First-principles data

La$_{3}$AgGeS$_{7}$ (#173), p-type conduction / HSE06 + spin-orbit coupling / 300 K Seebeck coefficient when doped to 1e+18 carriers per cubic centimeter 553 μV/K / 300 K Seebeck coefficient when doped to 1e+19 carriers per cubic centimeter 358 μV/K / 300 K Seebeck coefficient when doped to 1e+20 carriers per cubic centimeter 189 μV/K / 300 K Seebeck coefficient when doped to 1e+21 carriers per cubic centimeter 62 μV/K
FeB4 (Pnnm), neutral Fe vacancy, Fe-rich / r2SCAN / energy of formation with atoms fixed at their unrelaxed positions 2.27 eV
copper thiophosphate (#31) / PBE0 / heat of formation -0.4 eV atom⁻¹
Hf2OsSi2 (P4/mbm) / r2SCAN / ρ 12.38 g/cm^3 / energy relative to competing phases 0 meV/atom / cohesion energy 6.92 eV atom⁻¹ / total density of states (TDOS) at E$_{F}$ 0.29 per eV per atom
Ti$_{3}$Ga (#63), on the lattice of Ti3Si / HSE06 / theoretical band gap E$_{g}$ 0.0 eV
La$_{4}$PdO$_{7}$ (#12) / HSE06 / theoretical band gap E$_{g}$ 2.2 eV
trivanadium silicide (#225) / r2SCAN / max. atomic moment 1.27 μB / net magnetization 0.00 T / absolute DOS spin polarization at E$_{F}$ 0.00 %
P4/mmm BaNb4O6(001) on P63/mmc InSe(0001) / r2SCAN+rVV10 (remark: this method failed a lab check: work of separation) / ideal work of separation (W$_{sep}$) 0.61 J/m2
HgMg$_{2}$Zn$_{2}$SeTe$_{4}$ (#8), +2% biaxial strain in the (010) plane / r2SCAN / hole effective mass m$_{h}$* harmonically averaged over directions 0.238 m_e / ΔE vs. the undeformed cell 5.903 meV/atom / average of the two in-plane principal stresses (tension taken as positive) 1.564 GPa
ZnSO$_{4}$·H$_{2}$O (#15) / r2SCAN / 11 component of the elastic stiffness tensor in Voigt notation 148 GPa / 12 component of the elastic stiffness tensor in Voigt notation 71.5 GPa / 13 component of the elastic stiffness tensor in Voigt notation 36.6 GPa / 22 component of the elastic stiffness tensor in Voigt notation 89.1 GPa / 23 component of the elastic stiffness tensor in Voigt notation 33.1 GPa / 33 component of the elastic stiffness tensor in Voigt notation 85.5 GPa
YRuAl$_{11}$ (#12) / r2SCAN / ρλ along the worst axis 20.1 ×10⁻¹⁶ Ω m²
L12 ThRh$_{3}$(110)/cubic CaS(100) junction, coincidence cell 2 / r2SCAN+rVV10 (remark: this method failed a lab check: work of separation) / ideal work of separation (W$_{sep}$) 1.92 J/m2
Co$_{2}$Pt$_{2}$Cu$_{3}$ (#160) / MACE-MPA-0 (machine-learned potential) / minimum optical phonon frequency ω$_{min}$ at the Γ point (imaginary modes negative) 36.99 cm^-1
Sc$_{4}$B$_{2}$SbTe (#187) / SevenNet-0 (machine-learned potential) / C$_{44}$ 35.17 GPa / Poisson's ratio from the Hill-averaged bulk and shear moduli 0.336 / isotropic aggregate V$_{P}$ 4.671 km/s / polycrystalline transverse sound velocity 2.322 km/s / Θ$_{D}$ (elastic) 287.4 K
Na$_{2}$NbO$_{3}$F (#107) / r2SCAN (remark: doubtful) / effective mass of electrons 0.46 m_e
monoclinic CuAl(11$\bar{2}$)/rhombohedral KYS$_{2}$(10$\bar{1}$4) junction / r2SCAN+rVV10 / d$_{min}$ (film–substrate) 2.28 Å / interfacial dipole 1.36 eV
MgCd7Te8 (F-43m), (210) surface, ending in half a plane of Te over MgCd3, from the bulk band edges / r2SCAN+rVV10 / conduction band minimum below the vacuum level 4.7 eV
Sc$_{6}$Rh$_{2}$Al (#71) / r2SCAN / unscreened Drude ħω_p 1.54 eV / minimum principal-axis bare plasma energy ħω_p,min 1.31 eV / energy of the lowest-lying plasmon 12.58 eV / quasi-static Q$_{LSPR}$ (−ε$_{1}$/ε$_{2}$) at 633 nm 0.17 / fraction of incident sunlight absorbed by an opaque specimen 42 % / visible light transmission (VLT) through a 10 nm film 27 %
ZnInGaO4 (R3m), As on O's site, site 3a at 0 0 0.36 / r2SCAN with HSE06 band edges (remark: further charges may be stable) / no-phonon line energy for hole trapping by the defect in charge state -1 2.63 eV / reorganization energy for hole capture by the q = -1 defect 0.64 eV / mean energy of the phonons coupled to hole capture by a centre of charge -1 50 meV / S (Huang–Rhys, lower bound) for h⁺ capture at q = -1 12.9 / classical barrier for nonradiative hole capture in charge state -1 1.54 eV / peak photon energy emitted if hole capture by the -1 charge state is radiative 1.99 eV
Bi$_{2}$Se$_{2}$S (#166) / r2SCAN+rVV10 / zz component of the S electric-field-gradient tensor in its principal axis system 2.31 ×10²¹ V/m² / η of the EFG at S 0.00 / absolute value of the nuclear quadrupole coupling constant of sulfur 3.88 MHz / highest ν$_{NQR}$(S) 1.94 MHz
La$_{2}$Pt$_{4}$AuGe$_{3}$ (#115) / r2SCAN / hyperbolic window width 0.00 eV / mean imaginary part of the interband dielectric function from 800 to 2500 nm 33
Li5AmO5 (C2/m) / r2SCAN / E above hull 11 meV/atom / cohesion energy 4.47 eV atom⁻¹ / ρ 5.01 g/cm^3 / spin-orbit-corrected formation energy per atom -2.311 eV atom⁻¹
GdCuAl (#189) / r2SCAN / logarithmic derivative of the magnetic moment with respect to volume 0.03 / incompressibility K 84.9 GPa
Zr2PdZn (P4/mmm) / r2SCAN / volume 18 Å^3/atom